Calculated properties

* hexagonal close-packed titanium: r2SCAN meta-GGA line resistivity at 8 nm linewidth and 300 K (square cross-section, r2SCAN with any spin-orbit coupling correction) 59.4 μΩ·cm, τ_Drude (300 K, r2SCAN, SOC-corrected where applicable) 6.8 fs, ρ_ph(77 K) from Ziman's formula (r2SCAN, with any SOC correction) 7.32 μΩ·cm, plasma energy ħω_p calculated with r2SCAN, including any SOC shift 3.92 eV, relative increase in electron-phonon resistivity with temperature at 300 K in r²SCAN (spin-orbit correction included, if any) 0.364 % per K, resistivity anisotropy ρ_max/ρ_min (r2SCAN, with any spin-orbit correction) 1.04
* Sc7O8 (Fm-3m), spin-orbit: if heavy: r2SCAN meta-GGA line resistivity at 8 nm linewidth and 300 K (square cross-section, r2SCAN with any spin-orbit coupling correction) 42.1 μΩ·cm
* Ti4CN (P2_1/c): r2SCAN meta-GGA line resistivity at 8 nm linewidth and 300 K (square cross-section, r2SCAN with any spin-orbit coupling correction) 44.9 μΩ·cm, τ_Drude (300 K, r2SCAN, SOC-corrected where applicable) 13.4 fs, ρ_ph(77 K) from Ziman's resistivity formula 2.10 μΩ·cm, plasma energy ħω_p calculated with r2SCAN, including any SOC shift 3.50 eV, relative increase in electron-phonon resistivity with temperature at 300 K in r²SCAN (spin-orbit correction included, if any) 0.439 % per K, resistivity anisotropy ρ_max/ρ_min (r2SCAN, with any spin-orbit correction) 1.35
* La2O (P4/mmm): r2SCAN meta-GGA line resistivity at 8 nm linewidth and 300 K (square cross-section, r2SCAN with any spin-orbit coupling correction) 61.7 μΩ·cm, τ_Drude (300 K, r2SCAN, SOC-corrected where applicable) 3.0 fs, ρ_ph(77 K) from Ziman's formula (r2SCAN, with any SOC correction) 11.61 μΩ·cm, plasma energy ħω_p calculated with r2SCAN, including any SOC shift 5.31 eV, phonon-limited (1/ρ)(dρ/dT) at T = 300 K 0.350 % per K, resistivity anisotropy ρ_max/ρ_min (r2SCAN, with any spin-orbit correction) 1.14
* In5ZnS8 (F-43m), spin-orbit: if heavy: r2SCAN meta-GGA line resistivity at 8 nm linewidth and 300 K (square cross-section, r2SCAN with any spin-orbit coupling correction) 104.7 μΩ·cm
* ScO (Pmmn): r2SCAN meta-GGA line resistivity at 8 nm linewidth and 300 K (square cross-section, r2SCAN with any spin-orbit coupling correction) 48.7 μΩ·cm, τ_Drude (300 K, r2SCAN, SOC-corrected where applicable) 22.5 fs, ρ_ph(77 K) from Ziman's resistivity formula 2.90 μΩ·cm, plasma energy ħω_p calculated with r2SCAN, including any SOC shift 2.30 eV, relative increase in electron-phonon resistivity with temperature at 300 K in r²SCAN (spin-orbit correction included, if any) 0.442 % per K, resistivity anisotropy ρ_max/ρ_min (r2SCAN, with any spin-orbit correction) 3.83
* Pd2Mg (Pnma): r2SCAN meta-GGA line resistivity at 8 nm linewidth and 300 K (square cross-section, r2SCAN with any spin-orbit coupling correction) 14.7 μΩ·cm, τ_Drude (300 K, r2SCAN, SOC-corrected where applicable) 46.0 fs, ρ_ph(77 K) from Ziman's formula (r2SCAN, with any SOC correction) 0.86 μΩ·cm, plasma energy ħω_p (r2SCAN) 4.66 eV, relative increase in electron-phonon resistivity with temperature at 300 K in r²SCAN (spin-orbit correction included, if any) 0.357 % per K, resistivity anisotropy ρ_max/ρ_min (r2SCAN, with any spin-orbit correction) 1.79
* C49 titanium disilicide (Cmcm): r2SCAN meta-GGA line resistivity at 8 nm linewidth and 300 K (square cross-section, r2SCAN with any spin-orbit coupling correction) 31.4 μΩ·cm, τ_Drude (300 K, r2SCAN, SOC-corrected where applicable) 25.8 fs, ρ_ph(77 K) from Ziman's formula (r2SCAN, with any SOC correction) 1.03 μΩ·cm, plasma energy ħω_p calculated with r2SCAN, including any SOC shift 3.32 eV, phonon-limited (1/ρ)(dρ/dT) at T = 300 K 0.438 % per K, resistivity anisotropy ρ_max/ρ_min (r2SCAN, with any spin-orbit correction) 2.85
* Ti8N5 (P-4m2): r2SCAN meta-GGA line resistivity at 8 nm linewidth and 300 K (square cross-section, r2SCAN with any spin-orbit coupling correction) 69.6 μΩ·cm, τ_Drude (300 K, r2SCAN, SOC-corrected where applicable) 10.9 fs, ρ_ph(77 K) from Ziman's resistivity formula 4.66 μΩ·cm, plasma energy ħω_p calculated with r2SCAN, including any SOC shift 2.81 eV, relative increase in electron-phonon resistivity with temperature at 300 K in r²SCAN (spin-orbit correction included, if any) 0.446 % per K, resistivity anisotropy ρ_max/ρ_min (r2SCAN, with any spin-orbit correction) 1.23